First-principles data

Calculations on Sr2CaPbS4 in P2/m with r²SCAN yield a unit cell volume (8 atoms) of 210.7 Å³.
Calculations on Hf$_{2}$CS MAX phase with r²SCAN yield a unit cell volume of 118.8 Å³ and a number of atoms in the cell of 8.
Calculations on PrCuGa$_{3}$ in I4mm, #107 with r2SCAN+rVV10 yield a unit cell volume of 183.5 Å³ and a number of atoms in the cell of 10.
With r²SCAN, we obtain for Cs2CdTiSe4 in Fddd a unit cell volume of 2346 Å³ and a number of formula units Z of 8.
Calculations on Nb$_{3}$Mn$_{6}$Fe$_{2}$B$_{4}$ in Immm, #71 with r²SCAN yield a unit cell volume of 365.4 Å³ and a number of formula units Z of 2.
With r²SCAN, we obtain for Mn$_{2}$Fe$_{3}$Zn$_{3}$ in Pmmm, #47 a unit cell volume of 103.2 Å³ and a number of formula units Z of 1.
With PET-OMat-S (machine-learned potential), we obtain for PtTe in P63/mmc a unit cell volume (4 atoms) of 88.96 Å³ and a volume per atom of 22.24 Å³.
Calculations on SiO2 in I41/amd with non-SCC DFTB (tight binding) yield a unit cell volume (Z = 4) of 98.16 Å³.